Calculations on O incorporated on the P sublattice (O_P) in Au3P7Sn (P21/m, #11) (4f (0.28, 0.09, 0.2), growth limit minimizing the defect's ΔH_f) with r²SCAN with HSE06 band edges yield a formation energy with Fermi level at valence band top (charge +1) of 2.13 eV and a formation energy with Fermi level at valence band top (charge -1) of 2.65 eV.

Calculations on 14H-CSi with r²SCAN+D3(BJ) yield an electron effective mass of 0.46 m_e. Measurements on CSi (phase not stated) find an electron mass of 0.6 m_e.

With r²SCAN+rVV10 with HSE06 band edges, we obtain for a vertical PtSTe/WTe2 heterostructure of monolayers (remark: this method failed a lab check: barrier for holes) a hole barrier from the lower sheet into the upper of 0.240 eV.

With DFT-r2SCAN, we obtain for Mn12P7 (P-6, #174) a magnetic moment of 0.00 μB/atom.